{"compound": "Be₂N₃V", "space_group": "#33", "method": "DFT-r2SCAN", "net magnetization [μ_B/atom]": 0.00}
{"compound": "NaCuFe2O4", "space_group": "Pc", "method": "DFT-r2SCAN", "ΔHf [eV per atom]": -1.47}
{"compound": "osmium (Os)", "space_group": "#194", "experiment": "density = 22.7 g/cm³ (given as specific gravity), cohesive energy = 791 kJ/mol (sublimation enthalpy)", "method": "DFT-r2SCAN", "density ρ [g cm⁻³]": 22.54, "E_compound − E_competing phases [meV per atom]": 1, "cohesive energy (E_coh) [eV per atom]": 8.12, "electronic density of states at the Fermi level N(EF) [per eV per atom]": 0.58}
{"compound": "MnWBr5", "space_group": "C2221", "method": "r2SCAN+U+rVV10", "ΔHf [eV per atom]": -0.83}